Computed values

r2SCAN run on cubic LaNi4P12 (space group Im-3) finished: electrons per atom (filled shells, La 5d) = 2.2, band centre from the Fermi level (filled shells, La 5d) = -5.55 eV, electrons per atom (filled shells, La 4f) = 0.3, band centre from the Fermi level (filled shells, La 4f) = -2.51 eV, electrons per atom (filled shells, Ni 3d) = 8.8, band centre from the Fermi level (filled shells, Ni 3d) = -3.23 eV
r²SCAN+rVV10 run on monoclinic CsCuPS3 (space group P2_1/c) finished: nearest neighbours (P–S) = 2.03 Å, nearest neighbours (Cu–S) = 2.24 Å, nearest neighbours (Cs–Cu) = 3.49 Å, nearest neighbours (Cs–S) = 3.53 Å
HSE06 run on orthorhombic rhodium vanadate (space group Cmmm) finished: calculated band gap = 0.00 eV
PBEsol run on chalcopyrite cadmium silicon arsenide finished: electron effective mass = 0.05 m_e
DD-RSH-CAM run on orthorhombic MgCuP (space group Pnma), vacancy on the phosphorus sublattice finished: transition level above valence band (+1/0) = 0.50 eV, transition level below conduction band (+1/0) = 0.00 eV
r2SCAN run on monoclinic TiPdAu4 (space group P2_1/m) finished: states at the Fermi level = 0.51 per eV per atom
HSE03 run on tetragonal W2RuNi (space group P4/mmm) finished: density of states within about 0.2 eV of the Fermi level = 0.403 states/eV per atom, mean Fermi velocity = 6.817 10⁵ m/s
r²SCAN+rVV10 run on tetragonal BaAgTeCl (space group P4/nmm) finished: energy above hull = 2 meV/atom, cohesive energy = 4.01 eV/atom, density = 5.93 g/cm³, formation energy with spin-orbit coupling = -1.703 eV/atom
r²SCAN+rVV10 with HSE06 band edges run on Pna21 LiB3O5(210) on Cmc21 Ca3Ti2O7(100) finished: valence offset (film less substrate) = -1.97 eV, conduction offset (film less substrate) = 2.42 eV
GFN1-xTB (tight binding) run on rhombohedral ordered Mo0.25W0.75Se3 (space group R-3) finished: shear modulus (Hill average) = 57.98 GPa, Young's modulus (Hill average) = 145.0 GPa, highest zone-centre vibration of the computed cell = 271.7 cm⁻¹, energy of mixing from WSe3 and MoSe3 in the Im-3 structure = -6.541 meV/atom, Poisson's ratio (Hill average) = 0.250, longitudinal speed of sound in a polycrystal = 4.667 km/s
r2SCAN run on cubic ordered Mg0.75Cd0.25Te (space group P-43m), Mg 2p core electrons, reference: magnesium, in space group 194 finished: binding energy from the valence band top = 49.62 eV, binding energy shift = 0.12 eV, initial state part of the shift = -0.92 eV, screening part of the shift = 1.04 eV
r²SCAN+rVV10 run on monoclinic ordered Ba0.5Sr0.5Bi2 (space group Pm) finished: states at Fermi level with spin-orbit coupling = 0.23 per eV per atom